At the r²SCAN level, SrBe2N2 [I4/mcm] shows a ⟨ħω_LO⟩ of 62 meV.
At the r2SCAN+rVV10 and r2SCAN level, GeS2 [P42/nmc] shows a ⟨ħω_LO⟩ of 36 meV.
According to r²SCAN, CuAlTeS [I212121] has a ⟨ħω_LO⟩ of 43 meV.
According to r²SCAN, InGa2N3 [Cc] has a ⟨ħω_LO⟩ of 82 meV.
According to r²SCAN, Sr3P3N7 [P2/c] has a ⟨ħω_LO⟩ of 57 meV.
At the r²SCAN level, NaErSe2 [R-3m] shows a ⟨ħω_LO⟩ of 27 meV.
According to r²SCAN, RbLiMoO4 [Cc] has a ⟨ħω_LO⟩ of 39 meV.
At the r2SCAN+rVV10 and r2SCAN level, AgAlTeSe [Cc] shows a ⟨ħω_LO⟩ of 31 meV.
At the r²SCAN level, Ba3ZrSn2O9 [P-3m1] shows a ⟨ħω_LO⟩ of 62 meV.
At the r²SCAN level, OsSbTe [P21/c] shows a ⟨ħω_LO⟩ of 26 meV.
At the r2SCAN+rVV10 and r2SCAN level, K3AsS3 [P213] shows a ⟨ħω_LO⟩ of 22 meV.
According to r2SCAN+rVV10 and r2SCAN, SrSe2 [I4/mcm] has a ⟨ħω_LO⟩ of 22 meV.
According to r²SCAN, MgScGaS4 [Pnma] has a ⟨ħω_LO⟩ of 46 meV.
According to r2SCAN+rVV10 and r2SCAN, Ba2SnTe2S2 [P21/m] has a ⟨ħω_LO⟩ of 17 meV.
According to r²SCAN, ZnGeP2 [P-4m2] has a ⟨ħω_LO⟩ of 46 meV.
At the r²SCAN level, B6As [R-3m] shows a ⟨ħω_LO⟩ of 48 meV.
According to r²SCAN, ordered Mg0.5Cd0.5S [Cm] has a ⟨ħω_LO⟩ of 41 meV.
At the r2SCAN+rVV10 and r2SCAN level, Cs2PdAs2 [Cmcm] shows a ⟨ħω_LO⟩ of 11 meV.
At the r2SCAN+rVV10 and r2SCAN level, BiAsO3 [P21/c] shows a ⟨ħω_LO⟩ of 44 meV.
According to r2SCAN+rVV10 and r2SCAN, YAuSe2 [Pmn21] has a ⟨ħω_LO⟩ of 19 meV.